1. MgHfWO6 (P42nm): r2SCAN elastic constant (C11) 250 GPa, elastic constant (C12) 163 GPa, elastic constant (C13) 116 GPa, elastic constant (C33) 392 GPa, elastic constant (C44) 89.8 GPa, elastic constant (C66) 180 GPa
2. zinc-blende MgSe (F-43m): r2SCAN and r2SCAN+rVV10 electronic permittivity 4.24, ionic permittivity 2.37, refractive index 2.06, birefringence 0.000, reflectance below the gap 0.120, electronic polarisability 6.46 Å³ per formula unit [experiment: MgSe (phase not stated): refractive index = 2.42 (at 589 nm); MgSe (rock salt, Fm-3m): electronic permittivity = 5.9]
3. In4AsSb3 (I-42m): HSE06 energy of formation -0.25 eV per atom
4. pyrophanite (TiMnO3) (R-3): r2SCAN+U electrons per atom (filled shells, Mn 3d) 5.1, band centre from the valence band top (filled shells, Mn 3d) -2.34 eV, electrons per atom (filled shells, Ti 3d) 1.9, band centre from the valence band top (filled shells, Ti 3d) -4.08 eV, electrons per atom (filled shells, O 2p) 5.0, band centre from the valence band top (filled shells, O 2p) -3.55 eV
5. TaNb6Ga (Pm-3): r2SCAN reflectance (450 nm) 59 %, reflectance (550 nm) 62 %, reflectance (633 nm) 62 %, reflectance (650 nm) 63 %
6. intermetallic La8CoRuRh2 (P2/m), 99Ru Mössbauer spectrum: r2SCAN isomer shift against Ru metal (Ru) 0.40 mm/s, quadrupole coupling (Ru) 0.31 mm/s, field gradient Vzz (Ru) 4.03 ×10²¹ V/m², field gradient's asymmetry (Ru) 0.32
7. Cu3SnP7 (P21/m): r2SCAN net moment 0.00 μB per atom
8. strontium calcium telluride (SrCa2Te3) (P-3m1): LDA elastic Debye temperature 242.8 K
9. C2H9N4NaO3S (P-1): r2SCAN+rVV10 mean Bader charge (Na) 0.89 e, mean Bader charge (C) 0.52 e, mean Bader charge (O) -1.26 e, mean Bader charge (N) -0.46 e, mean Bader charge (H) 0.43 e, mean Bader charge (S) -0.18 e
10. potassium strontium tantalum oxide (KSr2Ta3O9) (P-3m1): r2SCAN net moment 0.00 μB per atom
11. triclinic CuWO4 (P-1), on the r2SCAN+U structure: G0W0@r2SCAN+U computed least direct gap 3.67 eV
12. PdF2-type NiF2 (Pa-3): r2SCAN+U electron density of states mass 15 m_e, effective density of conduction states at 300 K 1.4e+21 per cm³, distance to the next conduction band of its spin 0.00 eV, hole mass 2.2 m_e, hole density of states mass 2.3 m_e, effective density of valence states at 300 K 8.7e+19 per cm³
13. 4H-SiC (P6_3mc), nitrogen incorporated on the carbon sublattice next to sulfur incorporated on the carbon sublattice: r2SCAN (remark: at or just beyond a band edge in HSE06) transition level above valence band (0/-1) 2.74 eV
14. Ti2VAlC (P4/mmm): r2SCAN field gradient Vzz (Ti) -11.3 ×10²¹ V/m², field gradient's asymmetry (Ti) 0.16, quadrupole coupling size (Ti) 67.7 MHz, highest NQR line (Ti) 14.5 MHz, field gradient Vzz (V) -13.2 ×10²¹ V/m², field gradient's asymmetry (V) 0.00
15. Th2CoC (Cmcm): r2SCAN interband ε2 (0.5 eV) 47, interband ε2 (0.75 eV) 43, interband ε2 (1 eV) 37, interband ε2 (1.25 eV) 35, interband ε2 (1.5 eV) 30, interband ε2 (2 eV) 23
16. iridium fluoride (IrF4) (Fdd2): r2SCAN rms displacement at 298 K (Ir, a) 0.086 Å, rms displacement at 298 K (Ir, b) 0.082 Å, rms displacement at 298 K (Ir, c) 0.108 Å, rms displacement at 298 K (F, a) 0.126 Å, rms displacement at 298 K (F, b) 0.122 Å, rms displacement at 298 K (F, c) 0.132 Å
17. strontium yttrium aluminum telluride (Sr2YAlTe5) (Cmc2_1), strontium vacancy, at (0, 0.12, 0), Wyckoff 4a: DD-RSH-CAM (remark: further charges may be stable) transition level above valence band (+2/0) 0.34 eV, transition level below conduction band (+2/0) 1.67 eV, transition level above valence band (0/-2) 0.62 eV, transition level below conduction band (0/-2) 1.38 eV
18. Hg2PuF8 (I-4): r2SCAN+U nearest neighbours (Pu–F) 2.19 Å, nearest neighbours (Hg–F) 2.21 Å
19. ordered Hg0.25Zn0.75S0.75Te0.25 (R3m), uniaxial strain ∥ [1-100]: +1.6%, transverse dimensions constant: r2SCAN lowest optical phonon at the zone centre (negative if imaginary) 12.16 cm⁻¹
20. tantalum niobium tungsten carbide (Ta2NbWC3) (R3m), (11-20) facet, thickness t = 7.7 Å: HISS (remark: doubtful: it includes the strain energy of another functional's geometry) surface energy 3.59 J/m²
21. CaFeSnP3O12 (R3c): r2SCAN+U isochoric specific heat at 298 K 0.594 J/(g K)
22. intermetallic Mg6Zn5Ga (Cmmm): r2SCAN unscreened plasma energy of free electrons 8.19 eV, least unscreened plasma energy over polarisations 8.11 eV, lowest plasmon 12.06 eV, plasmonic quality −ε1/ε2 at 633 nm 3.4, sunlight absorbed by an opaque piece 13 %, daylight through a 10 nm film 27 %
23. manganese zirconium telluride (MnZrTe3) (P2_1/m), at 600 kelvin: r2SCAN+rVV10 median free path (heat carriers) 11 nm, median speed (heat carriers) 1.9 km/s, median lifetime (heat carriers) 5.0 ps
24. La4Bi2AsN2 (C2/m): r2SCAN+rVV10 electrons per atom (filled shells, N 2p) 3.8, band centre from the Fermi level (filled shells, N 2p) -1.91 eV